Q: What does r2SCAN+rVV10 give for Sn₂AgNaI₆ [No. 146]?
A: The field gradient Vzz (Na) is 0.021 ×10²¹ V/m², the field gradient's asymmetry (Na) is 0.00, the quadrupole coupling size (Na) is 0.052 MHz, the highest NQR line (Na) is 0.026 MHz, the field gradient Vzz (Ag) is -0.09 ×10²¹ V/m² and the field gradient's asymmetry (Ag) is 0.00.